Simulation summary

TlPb₃Br₇ (space group C2/m) / r2SCAN+rVV10 / energy above the ground-state hull 58 meV atom⁻¹ / E_coh per atom 3.00 eV/atom / theoretical density 6.33 g/cm^3 / formation energy per atom including spin-orbit coupling -0.899 eV/atom
BiTeSe (space group C2/m) / r2SCAN+rVV10 / energy above the ground-state hull 43 meV atom⁻¹ / E_coh per atom 2.87 eV/atom / theoretical density 7.41 g/cm^3 / formation energy per atom including spin-orbit coupling -0.212 eV/atom
Fe₈O₉ (space group P1̄) / r2SCAN+U / energy above the ground-state hull 46 meV atom⁻¹ / theoretical density 5.47 g/cm^3
La₂Cl₅ (space group P2₁/m) / r2SCAN+rVV10 / energy above the ground-state hull 9 meV atom⁻¹ / E_coh per atom 4.88 eV/atom / theoretical density 3.90 g/cm^3
CoZr₂S₄ (space group Cm) / DFT (r2SCAN) / energy above the ground-state hull 43 meV atom⁻¹ / E_coh per atom 5.48 eV/atom / theoretical density 4.51 g/cm^3
Na₅MnZr₂F₁₅ (space group Cmcm) / r2SCAN+U / energy above the ground-state hull 5 meV atom⁻¹ / theoretical density 3.53 g/cm^3
CsNaU₂O₇ (space group P4/mmm) / DFT (r2SCAN) / energy above the ground-state hull 56 meV atom⁻¹ / E_coh per atom 5.94 eV/atom / theoretical density 6.30 g/cm^3 / formation energy per atom including spin-orbit coupling -3.017 eV/atom
Bi2Te2S (space group P21/m) / r2SCAN+rVV10 / energy above the ground-state hull 95 meV atom⁻¹ / E_coh per atom 2.88 eV/atom / theoretical density 7.23 g/cm^3 / formation energy per atom including spin-orbit coupling -0.151 eV/atom [experiment: Bi2Te2S (tetradymite, R-3m): density = 7.3 g/cm³ (natural mineral)]